DFT results

r²SCAN+rVV10 run on a-Se0.52Ge0.26S0.22 (remark: a learned potential made the glass) finished: vibrational entropy at 300 K = 4.51 k_B per atom, zero-point energy = 32.7 meV/atom
r²SCAN run on Ba3Mg2 in P-3m1 finished: energy above hull = 79 meV/atom, cohesive energy = 1.89 eV/atom, states at Fermi level = 1.01 per eV per atom, unenhanced Sommerfeld coefficient = 11.95 mJ/(mol K²), density = 3.09 g/cm³
r²SCAN run on hexagonal ScMgPd in P-62m, hexagonal finished: energy above hull = 11 meV/atom, cohesive energy = 3.89 eV/atom, states at Fermi level = 0.83 per eV per atom, unenhanced Sommerfeld coefficient = 5.91 mJ/(mol K²), density = 5.07 g/cm³
r²SCAN+rVV10, harmonic, at constant volume run on monoclinic Ba2SnS4 in P21/c, monoclinic finished: harmonic heat capacity at 298 K by r2SCAN = 163.1 J/(mol K)
r²SCAN run on tetragonal NdCr4Al8 in I4/mmm, tetragonal finished: energy above hull = 4 meV/atom, states at Fermi level = 0.27 per eV per atom, unenhanced Sommerfeld coefficient = 8.2 mJ/(mol K²), density = 4.38 g/cm³, net moment without 4f moments = 0.00 μB per formula unit
PET-OMAD-S (machine-learned potential) run on orthorhombic MgCdAs4 in F222, orthorhombic finished: mean linear thermal expansion coefficient at 300 K = 6.817 10⁻⁶/K, mean Grüneisen parameter at 300 K = 0.466, heat capacity at constant pressure at 300 K = 142.02 J/(mol K), entropy at 298.15 K = 226.50 J/(mol K)
a learned potential, harmonic, at constant volume, without any electrons' part, on a structure that the potential relaxed and DFT didn't run on monoclinic gallium orthovanadate (GaVO4) in C2/m, monoclinic finished: harmonic heat capacity at 298 K by a learned potential = 108.0 J/(mol K)
r²SCAN run on cubic Fe7Co in Im-3m, cubic finished: vibrational entropy (50 K) = 8.0 J/(mol K), vibrational entropy (100 K) = 44.8 J/(mol K), vibrational entropy (200 K) = 134.4 J/(mol K), vibrational entropy (298 K) = 202.4 J/(mol K), vibrational entropy (600 K) = 334.4 J/(mol K), vibrational entropy (1000 K) = 434.4 J/(mol K)
PBEsol+DMFT run on SrNiO3 in Pm-3m finished: electronic heat capacity coefficient γ = 1.935 mJ/(mol K²)
r²SCAN run on orthorhombic MoRuRhPt in Pmmm, orthorhombic finished: energy above hull = 77 meV/atom, cohesive energy = 5.94 eV/atom, states at Fermi level = 0.90 per eV per atom, unenhanced Sommerfeld coefficient = 8.52 mJ/(mol K²), density = 14.31 g/cm³, formation energy with spin-orbit coupling = -0.182 eV/atom
r²SCAN+U run on rhombohedral GaMoF6 in R-3, rhombohedral finished: isochoric heat capacity (50 K) = 25.6 J/(mol K), isochoric heat capacity (100 K) = 74.4 J/(mol K), isochoric heat capacity (200 K) = 135.2 J/(mol K), isochoric heat capacity (298 K) = 163.2 J/(mol K), isochoric heat capacity (600 K) = 188.8 J/(mol K), isochoric heat capacity (1000 K) = 195.2 J/(mol K)
r²SCAN run on monoclinic potassium nitrite (KNO2) in P21/c, monoclinic finished: vibrational entropy (50 K) = 20.0 J/(mol K), vibrational entropy (100 K) = 52.0 J/(mol K), vibrational entropy (200 K) = 96.8 J/(mol K), vibrational entropy (298 K) = 126.0 J/(mol K), vibrational entropy (600 K) = 183.6 J/(mol K), vibrational entropy (1000 K) = 230.4 J/(mol K) [experimental value: KNO2 (orthorhombic): standard entropy = 152.09 J/(mol K) (298.15 K)]